compound, symmetry, theory, total spin moment [μB per formula unit]
SrAlSiN3, Cc, r2SCAN, 0.00